melt-quenched amorphous In2O3-SnO2-Al2O3 (molar ratio 38.8:45:16.3); r2SCAN+rVV10 (remark: a learned potential made the glass); Cahill-Pohl minimum thermal conductivity at 300 K 0.99 W/(m K); Cahill-Pohl minimum thermal conductivity at high temperature 1.1 W/(m K); longitudinal speed of sound 5.39 km/s; transverse speed of sound 2.73 km/s
melt-quenched amorphous Si0.1C0.9 (2.062 g/cm3); r2SCAN+rVV10 (remark: a learned potential made the glass); Cahill-Pohl minimum thermal conductivity at 300 K 1.6 W/(m K); Cahill-Pohl minimum thermal conductivity at high temperature 2.6 W/(m K); longitudinal speed of sound 10.7 km/s; transverse speed of sound 6.21 km/s
amorphous In84Si16 oxide; r2SCAN+rVV10 (remark: a learned potential made the glass); Cahill-Pohl minimum thermal conductivity at 300 K 0.90 W/(m K); Cahill-Pohl minimum thermal conductivity at high temperature 1.0 W/(m K); longitudinal speed of sound 4.99 km/s; transverse speed of sound 2.50 km/s
melt-quenched amorphous SiO2-MgO-B2O3 (molar ratio 55.7:41.2:3.1); r2SCAN+rVV10 (remark: a learned potential made the glass); Cahill-Pohl minimum thermal conductivity at 300 K 1.1 W/(m K); Cahill-Pohl minimum thermal conductivity at high temperature 1.3 W/(m K); longitudinal speed of sound 6.06 km/s; transverse speed of sound 3.52 km/s
melt-quenched amorphous Al2O3-B2O3 (molar ratio 51:49); r2SCAN+rVV10 (remark: a learned potential made the glass); Cahill-Pohl minimum thermal conductivity at 300 K 1.2 W/(m K); Cahill-Pohl minimum thermal conductivity at high temperature 1.5 W/(m K); longitudinal speed of sound 6.26 km/s; transverse speed of sound 3.51 km/s
melt-quenched amorphous Te51Se26Si23; r2SCAN+rVV10 (remark: a learned potential made the glass; its conductivities tend to be high); Cahill-Pohl minimum thermal conductivity at 300 K 0.24 W/(m K); Cahill-Pohl minimum thermal conductivity at high temperature 0.24 W/(m K); longitudinal speed of sound 2.19 km/s; transverse speed of sound 1.19 km/s
melt-quenched amorphous Te60As20S13Se7; r2SCAN+rVV10 (remark: a learned potential made the glass; its conductivities tend to be high); Cahill-Pohl minimum thermal conductivity at 300 K 0.24 W/(m K); Cahill-Pohl minimum thermal conductivity at high temperature 0.25 W/(m K); longitudinal speed of sound 2.20 km/s; transverse speed of sound 1.16 km/s
melt-quenched amorphous Si0.87Mg0.13O0.61N0.84; r2SCAN+rVV10 (remark: a learned potential made the glass); Cahill-Pohl minimum thermal conductivity at 300 K 1.4 W/(m K); Cahill-Pohl minimum thermal conductivity at high temperature 2.0 W/(m K); longitudinal speed of sound 8.55 km/s; transverse speed of sound 4.95 km/s
amorphous Si65N35 at 2.270 g/cm³; r2SCAN+rVV10 (remark: a learned potential made the glass); Cahill-Pohl minimum thermal conductivity at 300 K 1.2 W/(m K); Cahill-Pohl minimum thermal conductivity at high temperature 1.5 W/(m K); longitudinal speed of sound 7.94 km/s; transverse speed of sound 4.93 km/s
melt-quenched amorphous In2O3-ZnO-WO3 (molar ratio 47.1:33.8:19.1); r2SCAN+rVV10 (remark: a learned potential made the glass); Cahill-Pohl minimum thermal conductivity at 300 K 0.84 W/(m K); Cahill-Pohl minimum thermal conductivity at high temperature 0.92 W/(m K); longitudinal speed of sound 4.59 km/s; transverse speed of sound 2.28 km/s
melt-quenched amorphous HfO2-doped TiO2 (12 mol% HfO2); r2SCAN+rVV10 (remark: a learned potential made the glass); Cahill-Pohl minimum thermal conductivity at 300 K 1.2 W/(m K); Cahill-Pohl minimum thermal conductivity at high temperature 1.4 W/(m K); longitudinal speed of sound 6.18 km/s; transverse speed of sound 3.27 km/s
amorphous Zr44Ge37Hf19 oxide; r2SCAN+rVV10 (remark: a learned potential made the glass); Cahill-Pohl minimum thermal conductivity at 300 K 0.93 W/(m K); Cahill-Pohl minimum thermal conductivity at high temperature 1.0 W/(m K); longitudinal speed of sound 5.07 km/s; transverse speed of sound 2.61 km/s